Computed values

| Formula | Symmetry | Theory | Result |
|---|---|---|---|
| MoPd3Rh5 | Imm2, #44 | SevenNet-l3i5 (machine-learned potential) | unit cell volume 266.8 Å³; number of atoms in the cell 18 |
| HfTa4Ir5 | P4/mmm | DFT-PBEsol | unit cell volume 158.4 Å³; number of formula units Z 1 |
| CuBiS2 | Pnma | DFT-PBE | unit cell volume 358.2 Å³; number of atoms in the cell 16 |
| Sc2Te2Se | C2/m | r2SCAN+rVV10 | unit cell volume 1110 Å³; number of atoms in the cell 40; volume per atom 27.74 Å³ |